rVV10 predicts that Hf2ZrSnSe8 in P3m1 has a unit-cell volume (12 atoms) of 314.7 Å³.
MACE-MPA-0 (machine-learned potential) gives Mg$_{2}$ZnNiO$_{4}$ in Cmmm, No. 65 (remark: not the ground state) a volume of the conventional unit cell of 156.4 Å³ and a number of atoms in the cell of 16.
optB88-vdW gives MgPbF$_{6}$ in R$\bar{3}$, No. 148 a unit cell volume (hexagonal axes, 24 atoms) of 323.9 Å³ and a volume per atom of 13.50 Å³.
PBEsol gives Pd$_{2}$GaS$_{3}$ in Cm, No. 8 a unit cell volume of 449.7 Å³ and a number of atoms in the cell of 24.